Calculated properties

Formula & Symmetry & Case & Functional & Frequency below which heat is carried in 100 nm grains (50%) [cm-1] & Frequency below which heat is carried in 100 nm grains (90%) [cm-1] \\
\hline
Be2Si2AsP3 & C2 & at 300 K & DFT-r2SCAN & 127 & 232 \\
GeRuS & Pmn21 & at 300 K & DFT-r2SCAN & 113 & 200 \\
Cr1 Ga1 O6 Sb1 & P4$_{2}$nm, #102 & calculated at 300 K & r2SCAN+U & 119 & 259 \\
Cs1 Ho1 S2 & R-3m, #166 & calculated at 600 K & r2SCAN+rVV10 & 56 & 114 \\
H1 Sb1 Sr2 & P4/nmm, #129 & calculated at 600 K & r2SCAN+rVV10 & 69 & 128 \\
MgTeO4 & Cmmm & at 300 K & DFT-r2SCAN & 149 & 368 \\
Cr1 Nb1 S5 & P2$_{1}$/m, #11 & calculated at 300 K & r2SCAN+rVV10 & 86 & 173 \\
Ba2 Mn2 O1 Sb2 & P6$_{3}$/mmc, #194 & calculated at 300 K & r2SCAN+rVV10 & 60 & 98 \\
Cr1 In2 O6 V1 & R3, #146 & calculated at 300 K & r2SCAN+U & 89 & 244 \\
dicalcium silicide & Fm-3m, #225 & calculated at 300 K & DFT-r2SCAN & 106 & 179 \\
Ga4 O8 Sn1 & C2/m, #12 & calculated at 300 K & DFT-r2SCAN & 114 & 248 \\
Rb2Si2S5 & C2/c & at 300 K & r2SCAN+rVV10 & 25 & 74 \\
VO2 & P4/ncc & at 300 K & r2SCAN+U & 94 & 337 \\
Si1 Zr3 & P4$_{2}$/n, #86 & calculated at 600 K & DFT-r2SCAN & 67 & 115 \\
In4GeSb2Te & I-42m & at 600 K & r2SCAN+rVV10 & 36 & 87 \\
cesium hexatantalate & I4/m, #87 & calculated at 300 K & DFT-r2SCAN & 23 & 107 \\